Calculated properties

tetragonal ThGd$_{2}$CaAs$_{4}$ in I4/mmm / DFT (r2SCAN) / volumetric mass density: 6.95 g/cm^3 / E$_{hull}$ (compound itself excluded from the hull): 10 meV/atom / E$_{coh}$: 5.11 eV/atom / density of states at the Fermi level: 0.01 per eV per atom
orthorhombic Sc$_{3}$SiSe$_{2}$ in Immm / DFT (r2SCAN) / volumetric mass density: 4.33 g/cm^3 / E$_{hull}$ (compound itself excluded from the hull): -1 meV/atom / E$_{coh}$: 5.17 eV/atom / density of states at the Fermi level: 0.32 per eV per atom
orthorhombic Hf$_{4}$O$_{4}$TeS$_{3}$ in Amm2 / HSE06+D3 / volumetric mass density: 8.514 g/cm^3 / mean NN distance: 2.340 Å / lattice parameter a: 3.451 Å / unit-cell edge length b: 6.893 Å / unit cell dimension c: 16.43 Å
orthorhombic La$_{3}$NAs$_{2}$ in Immm / DFT (r2SCAN) / volumetric mass density: 6.209 g/cm^3 / mean NN distance: 2.851 Å / lattice parameter a: 4.081 Å / unit-cell edge length b: 6.040 Å / unit cell dimension c: 12.60 Å / mean distance d$_{avg}$ of the 6 nearest atoms from the N site: 2.823 Å
a-Te-Se-Ge (24 at.% Se and 18 at.% Ge, balance Te) / r²SCAN+rVV10 (remark: a learned potential made the glass) / gravimetric density: 5.094 g/cm^3 / Young's modulus (Y): 16.856 GPa / average coordination number: 2.420 / mean bond length ⟨d⟩: 2.603 Å / energy of formation: -0.002 eV/atom
ZnSi3SbAs in P-3m1 / r²SCAN+rVV10 / volumetric mass density: 4.13 g/cm^3 / E$_{coh}$: 3.66 eV/atom
amorphous Co-P-B alloy (24 at.% P and 14 at.% B, balance Co) / DFT (r2SCAN) (remark: a learned potential made the glass) / gravimetric density: 7.371 g/cm^3 / average coordination number: 10.69 / mean bond length ⟨d⟩: 2.371 Å / energy of formation: -0.175 eV/atom
cubic HfOS in P2$_{1}$3 / DFT (r2SCAN) / volumetric mass density: 8.21 g/cm^3 / E$_{hull}$ (compound itself excluded from the hull): -4 meV/atom / E$_{coh}$: 6.86 eV/atom
hexagonal CoZr$_{6}$Ge$_{2}$ in P$\bar{6}$2m / DFT (r2SCAN) / volumetric mass density: 7.08 g/cm^3 / E$_{hull}$ (compound itself excluded from the hull): 47 meV/atom / E$_{coh}$: 5.74 eV/atom / density of states at the Fermi level: 1.13 per eV per atom
cubic AlNi in P2$_{1}$3 / DFT (r2SCAN) / volumetric mass density: 5.931 g/cm^3 / mean NN distance: 2.389 Å / lattice parameter a: 4.578 Å / mean distance d$_{avg}$ of the 7 nearest atoms from the Ni site: 2.453 Å [experimental value: AlNi (B2, Pm-3m): density 5.96 g/cm³]
Ag2InGa2Sn3 in C222 / DFT (r2SCAN) / volumetric mass density: 7.718 g/cm^3 / mean NN distance: 3.080 Å / average bond length from In to its 12 closest atoms: 3.153 Å / average bond length from Ga to its 12 closest atoms: 3.160 Å
tetragonal FeMn$_{2}$ in I4/mmm / DFT (r2SCAN) / volumetric mass density: 7.06 g/cm^3 / E$_{coh}$: 3.66 eV/atom / density of states at the Fermi level: 0.723 per eV per atom
amorphous Ni-B-Ti-Zr alloy (12 at.% B, 12 at.% Ti and 5 at.% Zr, balance Ni) / DFT (r2SCAN) (remark: a learned potential made the glass) / gravimetric density: 7.955 g/cm^3 / energy of formation: -0.247 eV/atom
monoclinic La$_{2}$C$_{2}$Te in C2/c / DFT (r2SCAN) / volumetric mass density: 5.94 g/cm^3 / E$_{hull}$ (compound itself excluded from the hull): 15 meV/atom / E$_{coh}$: 6.06 eV/atom / density of states at the Fermi level: 0.17 per eV per atom
tetragonal Bi$_{4}$Hf in P4/mcc / r²SCAN+rVV10 / volumetric mass density: 11.1 g/cm^3
tetragonal Ga$_{6}$Au$_{2}$Ca in P4/mmm / DFT (r2SCAN) / volumetric mass density: 8.22 g/cm^3